When Sr₂ScSbO₆ [P2₁/c] (absolute temperature 300 K) is calculated with r²SCAN, the intragrain lattice thermal conductivity along a for a grain size of 100 nm is 2.7 W/(m K), the grain-interior phonon thermal conductivity parallel to b at 100 nm grain size is 2.9 W/(m K) and the lattice thermal conductivity κL of an individual 100 nm crystallite along the c axis is 2.5 W/(m K).
We ran r²SCAN on novgorodovaite (Ca₂(C₂O₄)Cl₂·2H₂O) (absolute temperature 300 K) and found that its intragrain lattice thermal conductivity along a for a grain size of 100 nm is 3.8 W/(m K), its grain-interior phonon thermal conductivity parallel to b at 100 nm grain size is 2.4 W/(m K) and its lattice thermal conductivity κL of an individual 100 nm crystallite along the c axis is 2.6 W/(m K).
We ran r²SCAN+rVV10 on LaEuI₄ [C2/c] (absolute temperature 600 K) and found that its intragrain lattice thermal conductivity along a for a grain size of 100 nm is 0.46 W/(m K), its grain-interior phonon thermal conductivity parallel to b at 100 nm grain size is 0.29 W/(m K) and its lattice thermal conductivity κL of an individual 100 nm crystallite along the c axis is 0.41 W/(m K).
We ran r²SCAN+U on CaFeF₅ [P2₁/c] (absolute temperature 300 K) and found that its intragrain lattice thermal conductivity along a for a grain size of 100 nm is 1.5 W/(m K), its grain-interior phonon thermal conductivity parallel to b at 100 nm grain size is 1.7 W/(m K) and its lattice thermal conductivity κL of an individual 100 nm crystallite along the c axis is 1.8 W/(m K).
We ran r²SCAN+U on Sr2CoSi2O7 [P-421m] (at 600 K) and found that its intragrain lattice thermal conductivity along a for a grain size of 100 nm is 1.3 W/(m K), its grain-interior phonon thermal conductivity parallel to b at 100 nm grain size is 1.3 W/(m K) and its lattice thermal conductivity κL of an individual 100 nm crystallite along the c axis is 1.0 W/(m K).
We ran r²SCAN on ordered CuAlTe₀.₅S₁.₅ [C2] (absolute temperature 600 K) and found that its intragrain lattice thermal conductivity along a for a grain size of 100 nm is 1.6 W/(m K), its grain-interior phonon thermal conductivity parallel to b at 100 nm grain size is 1.4 W/(m K) and its lattice thermal conductivity κL of an individual 100 nm crystallite along the c axis is 1.5 W/(m K).
When BaNi2(AsO4)2 [R-3] (at 300 K) is calculated with r²SCAN+U, the intragrain lattice thermal conductivity along a for a grain size of 100 nm is 3.6 W/(m K), the grain-interior phonon thermal conductivity parallel to b at 100 nm grain size is 3.6 W/(m K) and the lattice thermal conductivity κL of an individual 100 nm crystallite along the c axis is 1.3 W/(m K).
We ran r²SCAN on BaZn₂(AsO₄)₂ [R-3] (absolute temperature 600 K) and found that its intragrain lattice thermal conductivity along a for a grain size of 100 nm is 1.4 W/(m K), its grain-interior phonon thermal conductivity parallel to b at 100 nm grain size is 1.4 W/(m K) and its lattice thermal conductivity κL of an individual 100 nm crystallite along the c axis is 0.86 W/(m K).
When AgMgF₆ [P-1] (absolute temperature 300 K) is calculated with r²SCAN, the intragrain lattice thermal conductivity along a for a grain size of 100 nm is 4.2 W/(m K), the grain-interior phonon thermal conductivity parallel to b at 100 nm grain size is 4.2 W/(m K) and the lattice thermal conductivity κL of an individual 100 nm crystallite along the c axis is 5.4 W/(m K).
We ran r²SCAN on perovskite HoScO₃ (absolute temperature 300 K) and found that its intragrain lattice thermal conductivity along a for a grain size of 100 nm is 2.0 W/(m K), its grain-interior phonon thermal conductivity parallel to b at 100 nm grain size is 2.2 W/(m K) and its lattice thermal conductivity κL of an individual 100 nm crystallite along the c axis is 2.1 W/(m K).
When Mn₂VO₃(PO₄) [Cm] (absolute temperature 300 K) is calculated with r²SCAN+U, the intragrain lattice thermal conductivity along a for a grain size of 100 nm is 2.0 W/(m K), the grain-interior phonon thermal conductivity parallel to b at 100 nm grain size is 2.1 W/(m K) and the lattice thermal conductivity κL of an individual 100 nm crystallite along the c axis is 2.4 W/(m K).
We ran r²SCAN+U on CoMn₃O₈ [P6₃mc] (absolute temperature 300 K) and found that its intragrain lattice thermal conductivity along a for a grain size of 100 nm is 15 W/(m K), its grain-interior phonon thermal conductivity parallel to b at 100 nm grain size is 15 W/(m K) and its lattice thermal conductivity κL of an individual 100 nm crystallite along the c axis is 14 W/(m K).